Simulation summary

Formula, Space group, Case, Functional, Remark, Result
Mg6ZrO8 (magnesium zirconium oxide), Fm-3m, Co-for-Zr substitution, HSE06, "The perfect crystal gains by a distortion that a defect or a carrier set off in another calculation, so it is probably unstable at 0 K, and these numbers are for the undistorted form", E(+/0) - E_VBM 0.34 eV; donor ionization energy (+/0) 5.88 eV; acceptor ionization energy (0/−) 2.02 eV; E_CBM - E(0/−) 4.19 eV; E(−/2−) - E_VBM 4.44 eV; E_CBM - E(−/2−) 1.77 eV
chalcopyrite copper gallium ditelluride, -, antisite Ga on the Cu sublattice, HSE06, further charges may be stable, E(2+/0) - E_VBM 0.73 eV; E_CBM - E(2+/0) 0.67 eV
wurtzite ZnO, P63mc, F on O's site next to In on Zn's site, r²SCAN, -, E(2+/0) - E_VBM 1.45 eV
Mg3MoN4, Pmn21, interstitial N, HSE06, further charges may be stable, acceptor ionization energy (0/−) 2.97 eV; E_CBM - E(0/−) 1.29 eV
BiScTe3 (bismuth scandium telluride), R3m, Sn-for-Bi substitution, r2SCAN+rVV10 with HSE06 band edges, -, acceptor ionization energy (0/−) 0.01 eV; E_CBM - E(0/−) 1.28 eV
Cd2BeO3 (cadmium beryllium oxide), Cmc21, Pr-for-Cd substitution, HSE06, further charges may be stable; 4f levels left out, E(+/0) - E_VBM 2.12 eV; donor ionization energy (+/0) 0.03 eV
Mg3CaGeN4, Cm, "vacancy on the N sublattice, position 2a, x/a = 0.73, y/b = 0, z/c = 0.33", r2SCAN with HSE06 band edges, further charges may be stable, E(3+/2+) - E_VBM 0.05 eV; E_CBM - E(3+/2+) 2.27 eV; E(2+/+) - E_VBM 0.33 eV; E_CBM - E(2+/+) 2.00 eV; E(+/0) - E_VBM 2.30 eV; donor ionization energy (+/0) 0.02 eV
PtOF2, Pca21, Ni-for-Pt substitution, r2SCAN+rVV10 with HSE06 band edges, further charges may be stable, acceptor ionization energy (0/−) 1.08 eV; E_CBM - E(0/−) 1.34 eV; E(−/2−) - E_VBM 2.21 eV; E_CBM - E(−/2−) 0.20 eV
Cu10Te4S13, Cm, "Mg-for-Cu substitution, crystallographic site 4b, atomic coordinates (0.21, 0.25, 0.5)", HSE06, further charges may be stable, E(+/0) - E_VBM 1.18 eV; donor ionization energy (+/0) 0.07 eV
amorphous O66.67Zr33.33, -, "C-for-O substitution, mean across sites", r²SCAN, the same calculation in HSE06 failed its lab check; a learned potential made the glass, E(0/2−) - E_VBM 2.38 eV; E(+/2−) - E_VBM 2.38 eV; E(2+/2−) - E_VBM 2.33 eV
3R-ScAgO2, -, vacancy on the O sublattice, HSE06, further charges may be stable, E(2+/+) - E_VBM 1.02 eV; E_CBM - E(2+/+) 2.49 eV; E(+/0) - E_VBM 1.70 eV; donor ionization energy (+/0) 1.81 eV
KCa4B3O9, Ama2, "vacancy on the O sublattice, crystallographic site 4b, atomic coordinates (0.25, 0.03, 0.59)", HSE06, -, E(2+/0) - E_VBM 3.86 eV; E_CBM - E(2+/0) 2.63 eV; acceptor ionization energy (0/−) 5.96 eV; E_CBM - E(0/−) 0.52 eV; E(−/2−) - E_VBM 6.14 eV; E_CBM - E(−/2−) 0.34 eV
MgCa2Li4Si2N6, C2/m, vacancy on the Si sublattice, r2SCAN with HSE06 band edges, -, E(2+/+) - E_VBM 1.82 eV; E_CBM - E(2+/+) 2.77 eV; E(3−/4−) - E_VBM 2.87 eV; E_CBM - E(3−/4−) 1.72 eV
Mg3P2, Ia-3, "Si on P's site, site 8a at 0 0 0", r2SCAN with HSE06 band edges, -, acceptor ionization energy (0/−) 1.00 eV; E_CBM - E(0/−) 1.24 eV
KSb (potassium antimonide), P21/c, "Sn-for-Sb substitution, 4e site (0.32, 0.17, 0.62)", DD-RSH-CAM, -, E(+/0) - E_VBM 0.15 eV; donor ionization energy (+/0) 1.33 eV; acceptor ionization energy (0/−) 1.03 eV; E_CBM - E(0/−) 0.45 eV
GaAlP2, P-4m2, P on Ga's site, r2SCAN with HSE06 band edges, -, E(2+/+) - E_VBM 1.04 eV; E_CBM - E(2+/+) 1.25 eV; E(+/0) - E_VBM 1.40 eV; donor ionization energy (+/0) 0.89 eV; acceptor ionization energy (0/−) 2.11 eV; E_CBM - E(0/−) 0.17 eV